NbS2/single-layer MoS2
functional: r2SCAN+rVV10 with HSE06 band edges
remark: this method failed a lab check: a barrier's change between two contacts, against spectra
ΦBn: 1.72 eV
ΦBp: 0.358 eV